Simulation summary

Formula, Symmetry, Theory, Mean interband ε2 from 800 to 2500 nm
In4GeS3, #59, r2SCAN+rVV10, 6.4
Hf3MnIr2, #65, DFT (r2SCAN), 20
Rh2PtSb, #123, DFT (r2SCAN), 24
LaMg2SnN, #123, DFT (r2SCAN), 12
Y4Ru2CuZn, #166, DFT (r2SCAN), 28
AgBi2SnSe4, #10, r2SCAN+rVV10, 17
TaRu, Pmma, DFT (r2SCAN), 38
Y5NiPb3, #193, DFT (r2SCAN), 27
Y3RhPt2InGe2, #38, DFT (r2SCAN), 19
Y4PtAuSe2, P2/m, r2SCAN+rVV10, 19
Pd2Pt, #139, DFT (r2SCAN), 47
Nb2Ni2Ru, #127, DFT (r2SCAN), 43
RhIr2, #164, DFT (r2SCAN), 60
Ba3Pd4Sb4, C2/m, r2SCAN+rVV10, 19
Ti2IrB2, P4/mbm, DFT (r2SCAN), 28
LaRuZn2, Pnma, DFT (r2SCAN), 27
Ni2NbSb, #194, DFT (r2SCAN), 30
SrAg2As2, P4/nmm, DFT (r2SCAN), 16
Mo2Al8Si, #12, DFT (r2SCAN), 25
Zr2Co2Al, #127, DFT (r2SCAN), 42
CoIr, #141, DFT (r2SCAN), 57
SrRhAsF, #129, DFT (r2SCAN), 5.5
TiRhPdIn, #119, DFT (r2SCAN), 32
Pt2Au2Zn3, #12, DFT (r2SCAN), 27